First-principles data

crystal, space group, theory, n_max − n_min, refr. index
InGaTeO6, No. 150, "r²SCAN, of the electrons alone, at long wavelengths", 0.058, 1.998